Task: estimate the r2SCAN+rVV10 result for Cu2SnBr2F4 (I4/mmm).
Answer: cell volume V 314.8 Å³ and number of formula units Z 2

Q: What does HSEsol give for Ir$_4$NiPd$_4$ (Imm2)?
A: The volume of the conventional unit cell is 244.8 Å³, the number of formula units Z is 2 and the volume per atom is 13.60 Å³.